Computed values

Calculations on Li_Sr in SrSc2Se4O12 (No. 2) (in the growth that favours it most) with r2SCAN with HSE06 band edges (remark: further charges may be stable) yield a formation energy at the VBM for charge state -1 of 2.69 eV.
With r2SCAN+D3(BJ), we obtain for In2B3N4As (No. 44) (+1.5% biaxial strain in the (001) plane) (remark: doubtful: the k-mesh, or the interpolation on it, may be too coarse) a DOS within ~0.2 eV of EF of 0.217 states/eV per atom.
Calculations on melt-quenched amorphous hafnium silicon zirconium oxynitride (Si/(Hf+Si+Zr) = 0.13, Zr/(Hf+Si+Zr) = 0.05, N/(N+O) = 0.44) with r2SCAN+rVV10 (remark: a learned potential made the glass) yield a density of 9.006 g/cm3, a Young modulus of 158.143 GPa, a mean coordination of the cations of 5.725, an average bond length of 2.100 Å and an E_form of -2.701 eV/atom.
Calculations on CrSbO5 (No. 15) with r2SCAN+U yield a specific heat capacity at constant volume cV (T = 298 K) of 0.493 J g⁻¹ K⁻¹.
Calculations on ordered Hf0.5Ti0.5Te2 (No. 2) with HSE06+D3(BJ) yield a DOS within ~0.4 eV of EF of 0.251 states/eV per atom.
With LDA, we obtain for MnFe3Co3Pt (P4mm) (-2% biaxial strain in the (001) plane) (remark: not the ground state; doubtful) an energy relative to the unstrained structure of 12.31 meV atom⁻¹ and an average in-plane stress (tensile positive) of -9.881 GPa.
Calculations on InRu4Sc5 (No. 123) with r2SCAN yield an avg. Im ε_inter for λ from 800 to 2500 nm of 20.
With r2SCAN, we obtain for Ru2LaGeAs (No. 107) an interband contribution to ε2 at 3 eV of 11 and an interband contribution to ε2 at 5 eV of 9.8.
With PBEsol, we obtain for Ga3CuAs2Te2 (No. 115) (+1% biaxial strain in the (110) plane, other dimensions held) a lowest zone-center optical phonon frequency (negative if imaginary) of 49.12 cm^-1.
With r2SCAN, we obtain for Pt8Zr (No. 139) (on the lattice of WPt8) a lowest zone-center optical phonon frequency (negative if imaginary) of 95.64 cm^-1.
With r2SCAN+U, we obtain for GaMoF6 (R-3) a mean atomic volume of 12.7 Å^3/atom.
With r2SCAN, we obtain for In3GaP2Sb2 (C2/m) (on the lattice of In3GaAs2Sb2) a lowest zone-center optical phonon frequency (negative if imaginary) of -99.70 cm^-1.
Calculations on Co2Hf3Si2Ge (No. 36) with HSE06 yield a mean atomic volume of 15.2 Å^3/atom.
Calculations on L12 ScPt3 (Pm-3m) with r2SCAN yield a plasma frequency of 4.93 eV, an RMS Fermi velocity of 4.44 ×10⁵ m/s and a resistivity–mean free path product (ρλ) of 10.2 ×10⁻¹⁶ Ω m².
Calculations on Ba2PdIn2 (C2/m) with r2SCAN yield a real relative permittivity (n² − k²) at 633 nm of -3.8 and an ε″(633 nm) of 11.
Calculations on Ga2Zn6La (No. 123) with r2SCAN (remark: metallic, and in good metals electrons carry most of the heat) yield a ratio of bulk modulus to shear modulus of 1.94, a longitudinal sound velocity of 4.36 km s⁻¹, a transverse sound velocity of 2.41 km s⁻¹, a vm of 2.68 km s⁻¹, a TD of 310 K and a κ_min of 0.77 W/m-K.